Simulation summary

formula  space group  method  remark  result
SnKCl3  #33  r²SCAN+rVV10  -  total spin moment 0.00 μB/formula unit
TiYF6  #225  r²SCAN  another spin order may be lower  magnetic moment 1.00 μB per formula unit
Sn2Cu2Pb2Se3S2  #12  r²SCAN  -  net moment 0.00 μB per formula unit
Ni2Ca5O8  #71  r²SCAN+U  -  magnetic moment per formula unit 0.00 μB